r²SCAN+rVV10 predicts that monoclinic Ba2Zn2P3 (space group #12) has a unit cell volume of 677.3 Å³ and a number of formula units Z of 4.
HSE06 predicts that orthorhombic Ti2LiSn (space group #65) has a unit cell volume (8 atoms) of 138.6 Å³ and a volume per atom of 17.32 Å³.
r2SCAN gives NiPd3Ge4 (space group P21/m) a unit cell volume of 247.4 Å³ and a number of formula units Z of 2.
MACE-MPA-0 (machine-learned potential) gives NiAu2Zn (space group I-4m2) a unit cell volume of 122.2 Å³ and a number of atoms in the cell of 8.
r2SCAN gives rhombohedral BaPbS2 (space group #166) a unit cell volume (hexagonal axes) of 358.2 Å³ and a number of atoms in the cell of 12.
r²SCAN+rVV10 gives rhombohedral Sc3Al2N5 (space group #166) a unit cell volume (hexagonal axes) of 302.4 Å³ and a number of formula units Z of 3.
HISS predicts that rhombohedral Hf3N (space group #167) has a unit cell volume (hexagonal axes) of 417.2 Å³ and a number of formula units Z of 6.
r2SCAN predicts that monoclinic Sr2Zn2Ga (space group #15) has a unit cell volume of 514.2 Å³ and a number of formula units Z of 4.